Calculated properties

At the r2SCAN meta-GGA level, triclinic Ir8MgBa7F48 (P-1) (remark: the magnetic order is undecided) shows a net magnetic moment of 8.00 μB per formula unit. According to HSE06 hybrid DFT, orthorhombic CsGeOF (Pna21) has a net magnetic moment of 0.00 μB per formula unit. At the r2SCAN meta-GGA level, Mn3Sn (P63/mmc) shows a net magnetic moment of 3.93 μB per formula unit. According to r²SCAN+rVV10, monoclinic Nb2FeS6 (C2/m) has a net magnetic moment of 0.00 μB per formula unit. At the r2SCAN meta-GGA level, Zr5B3 (Cmcm) (remark: the magnetic order is undecided) shows a net magnetic moment of 0.50 μB per formula unit. At the DFT-LDA level, hexagonal CuCo (P63/mmc) (remark: another spin order may be lower) shows a net magnetic moment of 1.44 μB per formula unit. According to r2SCAN meta-GGA, tetragonal CdPd4CsP2 (P4/mmm) has a net magnetic moment of 0.00 μB per formula unit. At the r2SCAN meta-GGA level, GdMg3Ir5B (P2/m) shows a net magnetic moment of 0.00 μB per formula unit. According to r2SCAN meta-GGA, rhombohedral Ga3MgSc4 (R-3m) has a net magnetic moment of 0.00 μB per formula unit. At the r2SCAN meta-GGA level, tetragonal AlInAg2Se4 (I-4) shows a net magnetic moment of 0.00 μB per formula unit. At the GGA-PBE level, orthorhombic RuPdF8 (Imm2) shows a net magnetic moment of 2.0 μB per formula unit. At the r2SCAN meta-GGA level, rock-salt CrN (Fm-3m) (remark: not the ground state) shows a net magnetic moment of 2.94 μB per formula unit. According to r2SCAN meta-GGA, NiAs-type MgTe (P63/mmc) has a net magnetic moment of 0.00 μB per formula unit. At the optB86b-vdW level, Pt2S3 (R-3m) shows a net magnetic moment of 0.00 μB per formula unit. At the r²SCAN+rVV10 level, monoclinic CuSe2Cl (P21/c) shows a net magnetic moment of 0.00 μB per formula unit. At the r2SCAN meta-GGA level, cubic CdHgCs2F6 (Fm-3m) shows a net magnetic moment of 0.00 μB per formula unit.